DFT results

crystal & symmetry & functional & volume [Å³ per atom] \\
\hline
Pt3PdGe2Si2 & Pm & PBEsol & 15.4 \\